Crystal, Space group, System, Method, Remark, Coefficient of the T-linear term in the electronic heat capacity [mJ/(mol K²)]
RhCu5, P-3m1, -, PBEsol+DMFT, -, 8.466
TaRuCoGa, F-43m, (111)-plane biaxial strain: -2%, PBEsol+DMFT, -, 16.716
Fe2SN3, Pm, -, PBEsol+DMFT, -, 34.452
Zr2NbIn, P4/mmm, -, PBEsol+DMFT, -, 9.196
NbW2Ge2Si4, Fmm2, uniaxial [010] strain of -2.25%, PBEsol+DMFT, -, 6.165
WIr3Co2, -, "(110) film, ~8 Å thick, indexed on the ordered crystal's axes, outermost Co replaced by Ru", PBEsol+DMFT, -, 28.836
NbTi2O6, P-31m, -, PBEsol+DMFT, -, 22.023
Ni4Pt4Cu, I4/mmm, -, PBEsol+DMFT, -, 82.035
Pb2VMo2Se10, P-3m1, -, PBEsol+DMFT, -, 27.88
Co2Ga2Ge (10-10), P-3m1, 3.4 Å thick, PBEsol+DMFT, -, 15.905
Pb3ZrTiRuO9, Amm2, (100)-plane biaxial strain: +2.4%, PBEsol+DMFT, -, 60.00
Cu2AuGaSe2S2, Fmm2, 1 + 1 superlattice, PBEsol+DMFT, -, 15.624
TiNiIrAl, F-43m, P = 8 GPa, PBEsol+DMFT, -, 7.264
H2V2O5, C2/m, +1.2% biaxial strain in the (001) plane, PBEsol+DMFT, -, 47.619
ScCu7O12, Im-3, (110)-plane biaxial strain: -1.5%, PBEsol+DMFT, -, 25.64
V7Pd9, I4/mmm, -, PBEsol+DMFT, -, 67.92
TiAl3-type VPt3, -, (001)-plane biaxial strain: +2.4%, PBEsol+DMFT, -, 13.800
NbCo5, Cmmm, using the NbIr5 cell parameters, PBEsol+DMFT, -, 190.02
VO, -, "(11-20) film, about 9 Å thick", PBEsol+DMFT, -, 8.664
TiIrSi, P-62m, -, PBEsol+DMFT, -, 6.261
YNb2Ge2, Fmmm, -, PBEsol+DMFT, -, 3.960
V3Si5C8, P3m1, -, PBEsol+DMFT, -, 23.49
Co2Cu4Al, Cm, -, PBEsol+DMFT, -, 36.974
TiCo2Al2 (11-20), R3m, 4.1 Å thick, PBEsol+DMFT, "doubtful: the cells may differ in a second way, such as a distortion that only some of them made, so their differences needn't come from the stated change", 49.530